Computed values

Task: estimate the r2SCAN with spin–orbit coupling result for C14H12N2S4 (space group P2_1/c).
Answer: valence-band spin splitting 0.00 meV, spin-splitting parameter α of the valence band 0.00 eV Å, conduction-band spin splitting 0.00 meV and linear spin-splitting coefficient of the conduction band 0.00 eV Å

Task: estimate the r2SCAN with spin–orbit coupling result for C30H28S2 (space group P-1).
Answer: valence-band spin splitting 0.00 meV, spin-splitting parameter α of the valence band 0.00 eV Å, conduction-band spin splitting 0.00 meV and linear spin-splitting coefficient of the conduction band 0.00 eV Å